{"formula": "Rb2CdZnAs2", "sg": "No. 187", "xc": "DFT (LDA)", "volume of the conventional unit cell [Å³]": 170.2, "number of atoms in the cell": 6}
{"formula": "TaTiNb22", "sg": "No. 12", "xc": "DFT-r2SCAN", "volume of the conventional unit cell (48 atoms) [Å³]": 862.6}
{"formula": "SnGe2SSe2", "sg": "No. 44", "xc": "DFT-r2SCAN", "volume of the conventional unit cell [Å³]": 290.3, "number of atoms in the cell": 12}
{"formula": "TaTiNi10", "sg": "C2/m", "xc": "DFT-HSE06", "volume of the conventional unit cell [Å³]": 270.6, "number of atoms in the cell": 24}
{"formula": "MgMn(OH)2Cl2", "sg": "P3m1", "xc": "r2SCAN+U+rVV10", "volume of the conventional unit cell [Å³]": 104.0, "number of atoms in the cell": 8, "volume per atom [Å³]": 13.00}
{"formula": "KAgTa2N4", "sg": "No. 164", "xc": "DFT-HSE06", "volume of the conventional unit cell (8 atoms) [Å³]": 108.3}
{"formula": "SnGe", "sg": "No. 186", "xc": "DFT-PBEsol", "volume of the conventional unit cell (4 atoms) [Å³]": 113.7, "volume per atom [Å³]": 28.44}
{"formula": "CaLaAgF6", "sg": "P3", "xc": "PBE0", "volume of the conventional unit cell (Z = 1) [Å³]": 126.5}
{"formula": "SrHI3O9", "sg": "P21/c", "xc": "DFT-r2SCAN", "volume of the conventional unit cell [Å³]": 841.1, "number of atoms in the cell": 56}
{"formula": "AlSbP2F2", "sg": "No. 10", "xc": "DFT-PBE", "volume of the conventional unit cell (6 atoms) [Å³]": 118.4}
{"formula": "RbCrP2Se5S2", "sg": "No. 5", "xc": "r2SCAN+rVV10", "volume of the conventional unit cell [Å³]": 581.7, "number of formula units Z": 2}
{"formula": "MgFeIr", "sg": "No. 63", "xc": "DFT-r2SCAN", "volume of the conventional unit cell (24 atoms) [Å³]": 363.1, "volume per atom [Å³]": 15.13}
{"formula": "HfZr2V2N5", "sg": "No. 166", "xc": "DFT-PBEsol", "volume of the conventional unit cell (hexagonal axes) [Å³]": 311.8, "number of formula units Z": 3}
{"formula": "Y5CS4", "sg": "I4/m", "xc": "r2SCAN+rVV10", "volume of the conventional unit cell (Z = 2) [Å³]": 403.0, "volume per atom [Å³]": 20.15}
{"formula": "Co2Pt", "sg": "No. 8", "xc": "SevenNet-0 (machine-learned potential)", "volume of the conventional unit cell (Z = 4) [Å³]": 153.5}
{"formula": "IrCuGa6", "sg": "No. 187", "xc": "DFT-PBEsol", "volume of the conventional unit cell (8 atoms) [Å³]": 128.0, "volume per atom [Å³]": 16.00}